DFT results

delafossite CuRhO2 (R-3m), interstitial Rh by HSE06 => ε(+1/+2) − E$_v$ 0.19 eV, E$_c$ − ε(+1/+2) 2.07 eV, ε(0/+1) − E$_v$ 0.97 eV, E$_c$ − ε(0/+1) 1.29 eV
As$_2$Ga$_3$InN$_2$ (P3m1, trigonal) by MS-PBEl => volume 18 Å^3/atom
VMo15 (Cmmm) by r2SCAN => bare plasma frequency ω$_{pl}$ 7.85 eV, root-mean-square Fermi velocity 8.41 ×10⁵ m/s, ρ$_{0λ}$ product 7.12 ×10⁻¹⁶ Ω m², minimum plasma frequency 7.63 eV, highest plasma frequency ω$_p$ in any direction 8.01 eV, ρ × λ (best axis) 6.87 ×10⁻¹⁶ Ω m²
GeNSc$_3$ (Pm-3m, cubic) by LDA => E$_f$ -1.4 eV/atom
C$_{28}$H$_{26}$Mn$_2$N$_4$O$_{10}$ (P-1, triclinic) by r2SCAN+rVV10 => C44 13.8 GPa, C55 6.7 GPa, C66 11.2 GPa, C14 -6.9 GPa, C15 7.0 GPa, C16 -6.7 GPa
LaCo3Cu2 (P6/mmm) by PBEsol+DMFT => calculated electronic band gap 0.0 eV
C$_{12}$Gd$_8$Rh$_5$ (C2/m, monoclinic) by r2SCAN => electron occupation of the 5d subshell per gadolinium atom 1.9, occupied Gd 5d band center relative to the Fermi level -3.43 eV, electron occupation of the 4f subshell per gadolinium atom 7.1, occupied Gd 4f band center relative to the Fermi level -5.17 eV, electron occupation of the 4d subshell per rhodium atom 8.2, occupied Rh 4d band center relative to the Fermi level -2.63 eV
Al$_3$Pt$_2$ (P-3m1, trigonal) by r2SCAN => Pt 5d contribution to N(E$_F$) in states per eV per Pt atom 0.096, Al 3p contribution to N(E$_F$) in states per eV per Al atom 0.15
C$_5$H$_{12}$MgN$_2$O$_9$ (P-1, triclinic) by r2SCAN+rVV10 => hull distance 76 meV/atom, cohesive energy per atom 4.58 eV/atom, volumetric mass density 1.79 g/cm^3
Ba$_3$P$_2$Se$_8$ (P2$_1$/c, monoclinic), As$_{Se}$, Wyckoff site 4e at 0.12, 0.55, 0.15, growth conditions giving the lowest defect formation energy by r2SCAN+rVV10 with HSE06 band edges => defect formation energy ΔH$_D$,q (q = +3, E$_F$ = E$_V$) 1.71 eV, defect formation energy ΔH$_D$,q (q = +2, E$_F$ = E$_V$) 1.59 eV, defect formation energy ΔH$_D$,q (q = +1, E$_F$ = E$_V$) 1.67 eV, defect formation energy ΔH$_D$,q (q = 0, E$_F$ = E$_V$) 2.50 eV, defect formation energy ΔH$_D$,q (q = -1, E$_F$ = E$_V$) 3.37 eV
NiS$_3$Sr (P6$_3$/mmc, hexagonal) by PBEsol => highest zone-center phonon frequency of the computed cell 358.3 cm^-1
amorphous Se$_{0.61}$Sb$_{0.25}$As$_{0.14}$ by r2SCAN+rVV10 (remark: a learned potential made the glass) => static dielectric constant κ 21.0
Sm3CuSiS7 (P63, no. 173) by HSE06 (remark: 4f levels left out) => calculated electronic band gap 2.6 eV
PbHoCuSe3 (Pnma) by r2SCAN+rVV10 => bulk modulus 57 GPa
GaLa$_2$Zn$_7$ (P-4m2, tetragonal) by r2SCAN => interband contribution to ε$_2$ at 0.5 eV 69, interband contribution to ε$_2$ at 0.75 eV 41, interband contribution to ε$_2$ at 1 eV 27, interband contribution to ε$_2$ at 1.25 eV 25, interband contribution to ε$_2$ at 1.5 eV 20, interband contribution to ε$_2$ at 2 eV 18
AlCoGaIr (P4mm, tetragonal) by r2SCAN => Co 3d contribution to N(E$_F$) in states per eV per Co atom 0.40, Ir 5d contribution to N(E$_F$) in states per eV per Ir atom 0.23, Ga 4s contribution to N(E$_F$) in states per eV per Ga atom 0.014, Ga 4p contribution to N(E$_F$) in states per eV per Ga atom 0.11, Al 3p contribution to N(E$_F$) in states per eV per Al atom 0.10
HPbY (P-6m2, hexagonal) by r2SCAN => Y 4d contribution to N(E$_F$) in states per eV per Y atom 0.29, Pb 6s contribution to N(E$_F$) in states per eV per Pb atom 0.016, Pb 6p contribution to N(E$_F$) in states per eV per Pb atom 0.34, H 1s contribution to N(E$_F$) in states per eV per H atom 0.005
As$_2$CaCu$_2$ (I4/mmm, tetragonal) by r2SCAN => ρλ product along the least favorable axis 19.2 ×10⁻¹⁶ Ω m²
GeS2 (P42/nmc), S on Ge's site, in the growth that favours it most by r2SCAN+rVV10 with HSE06 band edges => defect formation energy ΔH$_D$,q (q = +2, E$_F$ = E$_V$) 1.67 eV, defect formation energy ΔH$_D$,q (q = +1, E$_F$ = E$_V$) 1.71 eV, defect formation energy ΔH$_D$,q (q = 0, E$_F$ = E$_V$) 2.44 eV, defect formation energy ΔH$_D$,q (q = -1, E$_F$ = E$_V$) 3.74 eV, defect formation energy ΔH$_D$,q (q = -2, E$_F$ = E$_V$) 5.40 eV
AlCa$_2$Sr (P4/mmm, tetragonal) by r2SCAN => C11 42.0 GPa, C12 6.7 GPa, C13 15.8 GPa, C33 34.2 GPa, C44 16.8 GPa, C66 16.6 GPa
Pd$_4$Se(001) slab (P-42$_1$c, tetragonal), terminated by half a layer of Se over 2 Pd by r2SCAN => outward shift δz of outer Se atoms with respect to mid-slab 0.00 Å
LuO$_8$Se$_2$Tl (P-3m1, trigonal) by r2SCAN => E(VB) − E(VB−1) 0.00 eV
Pd3Cu2Zn4 (C2/m) by r2SCAN => DOS at E$_F$ 0.28 per eV per atom
amorphous ZrO$_2$ covered by largely disordered Tl, interfacial oxygen 4.5 nm⁻² by r2SCAN (remark: a learned potential made the glass; this method failed its lab check) => effective work function 4.907 eV
ZrNb4Ru5 (P4/mmm) by r2SCAN => real permittivity ε′ at 633 nm 13, ε$_2$ at 633 nm 23
FSSm (P4/nmm, tetragonal), at T = 600 K by r2SCAN => cubic force at classical thermal amplitudes (% of harmonic) 20, four-phonon scattering as a percentage of all scattering of heat-carrying phonons 10, percent of lattice heat conduction due to interband phonon tunneling 9
CaO$_5$V$_3$ (P2$_1$/m, monoclinic) by spin-polarised G0W0 from HSE06 (with PBEsol+U's spin-orbit coupling added) => conduction-band-edge exchange splitting ΔE$_{ex}$ (G₀W₀/HSE06 + SOC) 0.00 eV, HSE06+G0W0 band gap with spin-orbit coupling 1.21 eV, offset of the lowest unoccupied d level above the conduction band edge from HSE06-based G₀W₀ including spin-orbit coupling 0.00 eV
Cl$_5$K$_2$Pr (Pnma, orthorhombic) by r2SCAN+rVV10 => principal component of the electric field gradient at the potassium site 0.87 ×10²¹ V/m², K quadrupolar asymmetry parameter η$_Q$ 0.94, magnitude of the K quadrupole coupling constant 1.28 MHz, highest pure quadrupole resonance frequency of potassium 0.725 MHz
CsCmO$_2$ (P6$_3$/mmc, hexagonal) by r2SCAN => E$_f$ -2.7 eV/atom
As$_4$HfPd$_4$Ti$_2$ (Pm, monoclinic) by r2SCAN => bare plasma frequency ω$_{pl}$ 1.05 eV, root-mean-square Fermi velocity 2.14 ×10⁵ m/s, ρ$_{0λ}$ product 103 ×10⁻¹⁶ Ω m², minimum plasma frequency 0.85 eV, highest plasma frequency ω$_p$ in any direction 1.24 eV, ρ × λ (best axis) 80.9 ×10⁻¹⁶ Ω m²
Sc$_2$SeSi (Cmcm, orthorhombic) by r2SCAN => shear modulus of elasticity 63 GPa, Young modulus 154 GPa
B$_2$CoMn (Pmc2$_1$, orthorhombic), double counting: fixed, bands: r2scan, kelvin: 600 by r2SCAN+DMFT at 600 K with a fixed double counting => relative DMFT spectral weight of the magnetic ions at the poorer gap edge (taken as 0 for no gap or a gap set by a wide band) 0.00 %